First-principles data

Crystal  Symmetry  Method  Remark  Net moment [μB/formula unit]
Sc5Ir4Si10  P4/mbm  r2SCAN  -  0.00
Fe6Sn3SiGe2  P3m1, No. 156  PBE  another spin order may be lower  8.08
BiCd2O2(AsO4)  Cmc21  PBE  -  0.00
MnCoPd2Fe8  I4mm, No. 107  r2SCAN  another spin order may be lower  28.7
Tl5TiF9  Pmc2_1, No. 26  r2SCAN  -  0.00
CuMoF6  R-3, No. 148  vdW-DF-C09  another spin order may be lower  1.00
KEuHfNbO6  F-43m, No. 216  PBEsol  another spin order may be lower  6.95
Fe3Ni  C2/m  LAK  another spin order may be lower  8.91
SrTa2Os2  I4/mmm, No. 139  r2SCAN  -  0.00
Cu2FeSiSe4  Fmm2  OFR2  -  0.00
Fe3Ir2Pt  P4/mmm, No. 123  r2SCAN  -  0.00
sekaninaite (Fe2Al4Si5O18)  -  r2SCAN+U  -  0.00
Ni2SiO5  P-1, No. 2  r2SCAN+U  the magnetic order is undecided  0.20
CsCl-type RhFe  -  r2SCAN  -  4.40
NiTe2  R-3m, No. 166  r2SCAN  -  0.00
BaTi2Sb2S  P4/mmm, No. 123  PBEsol  another spin order may be lower  1.70
Mn2SSe  C222, No. 21  TPSS  -  0.00
NbCrC  P4/nmm, No. 129  r2SCAN  -  0.00
TlCu2Te2  I4/mmm, No. 139  r2SCAN+rVV10  -  0.00
Sc7In  Fm-3m  r2SCAN  -  0.00
TlBaBiWO6  R3, No. 146  r2SCAN  -  0.00
Lu3ScS2Cl4  P3m1, No. 156  r2SCAN+rVV10  -  0.00
LaAg3Sb2  P2/c, No. 13  r2SCAN+rVV10  -  0.00
Gd4Ga2O9  P2_1/c, No. 14  r2SCAN  the magnetic order is undecided  0.00
Co2Ni9Pd  P4/mmm  r2SCAN  -  10.94
Na3Mg3Sc3TeSe8  Cm, No. 8  r2SCAN  -  0.00
CdCrF6  R-3, No. 148  HSE06  -  2.0
MnCo3Si4  R3  r2SCAN  -  2.01
RbAgNiF6  F-43m  r2SCAN+U  -  0.00
TaV2B6  P6/mmm, No. 191  r2SCAN  -  0.00
ScTcC2  R-3m, No. 166  PBE  -  0.00
Ra3Ba  Pm-3m  r2SCAN  -  0.00